evGW0 from r2SCAN gives HfZnN2 [Pna21, orthorhombic] a minimum vertical QP gap in eigenvalue-only self-consistent GW with fixed W (evGW0) of 4.44 eV.